Simulation summary

Calculations on Co4Sn3Sb6S3 (space group R-3) with DFT-r2SCAN yield a unit cell volume (hexagonal axes, 96 atoms) of 2042 Å³.
Calculations on ordered In1.5Al1.5NAs2 (space group P3m1) with DFT-PBEsol yield a unit cell volume of 249.0 Å³ and a number of atoms in the cell of 12.